DFT results

tetragonal Nb2FeNi9 (space group P4/mmm) by GGA-PBEsol => cell volume V (12 atoms) 138.3 Å³, volume per atom 11.52 Å³
rhombohedral copper stannate (space group R-3) by GGA-PBEsol => unit cell volume (hexagonal axes) 337.9 Å³, number of formula units Z 6, volume per atom 11.26 Å³
Cs (space group R-3m) by TM => cell volume (hexagonal axes) 333.1 Å³, number of atoms in the cell 3, volume per atom 111.0 Å³
orthorhombic Hf3InP (space group Cmcm) by HSE => volume of the conventional unit cell 416.1 Å³, number of formula units Z 4, volume per atom 20.80 Å³
Hf6Rh8NiPt (space group I4/mmm) by r²SCAN => conventional cell volume 514.0 Å³, number of atoms in the cell 32
orthorhombic Ga2AsSeI (space group Pmn21) by rev-vdW-DF2 => cell volume (Z = 2) 280.6 Å³
4H-Ag (space group P63/mmc) by r²SCAN => unit cell volume 69.38 Å³, number of atoms in the cell 4
rhombohedral ZnCdHfGeO6 (space group R3) by GGA-PBE => volume of the conventional unit cell (hexagonal axes) 342.1 Å³, number of formula units Z 3
monoclinic CoIr2Te6 (space group C2/m) by r²SCAN => volume of the unit cell 425.2 Å³, number of atoms in the cell 18
trigonal In2Ga3Al3As8 (space group P3m1) by r²SCAN => volume of the conventional unit cell (16 atoms) 387.0 Å³, volume per atom 24.19 Å³
cubic Lu3ZrP4 (space group Pm-3m) by GGA-PBE => unit cell volume 162.2 Å³, number of atoms in the cell 8
cubic MgHfAgZn (space group F-43m) by PET-OMat-S (machine-learned potential) => unit cell volume 292.5 Å³, number of atoms in the cell 16
cubic spinel cadmium indate by MACE-MPA-0 (machine-learned potential) => cell volume V (Z = 8) 809.5 Å³
monoclinic Rb2BaCd2O4 (space group C2/m) by MACE-MPA-0+D3(BJ) (machine-learned potential) => volume of the conventional unit cell (Z = 2) 388.0 Å³
trigonal CdZnSSe (space group P3m1) by PBE+D3(BJ) => unit cell volume 95.06 Å³, number of formula units Z 1
orthorhombic Sc3AlIn2N6 (space group Pmm2) by r²SCAN => volume of the unit cell 137.1 Å³, number of formula units Z 1
orthorhombic Hf4SiC2 (space group Cmcm) by r²SCAN => unit-cell volume 431.8 Å³, number of formula units Z 4
Bi7Te (space group C2/m) by r2SCAN+rVV10 => cell volume V (32 atoms) 1128 Å³
rhombohedral Na2CdSe2O6 (space group R-3m) by r²SCAN => cell volume V (hexagonal axes, Z = 3) 482.9 Å³, volume per atom 14.63 Å³
tetragonal K2AlInTe4 (space group I-42m) by LDA => unit cell volume (16 atoms) 496.2 Å³
Ga7AlTe3Se5 (space group P3m1) by rev-vdW-DF2 => cell volume 433.6 Å³, number of formula units Z 1
Sr2UCdO6 (space group Fm-3m) by HSE => cell volume V 618.3 Å³, number of atoms in the cell 40
monoclinic Pb2YNbO6 (space group C2/m) by HSE => unit cell volume 285.6 Å³, number of formula units Z 2
CaMgAg2Au3 (space group C2) by PET-OMAD-S (machine-learned potential) => unit cell volume 264.9 Å³, number of formula units Z 2, volume per atom 18.92 Å³